{"compound": "S3SeSnTi", "space_group": "Pm, No. 6", "method": "r2SCAN+rVV10", "volume of the conventional unit cell [Å³]": 133.2, "number of formula units Z": 1}
{"compound": "Fr2RbBiH2F4", "space_group": "I4/mmm", "method": "HSE06", "volume of the conventional unit cell (20 atoms) [Å³]": 489.8}